[DFT (PBEsol)] Sr2CN2F2 in P-3m1, #164: static dielectric constant = 7.1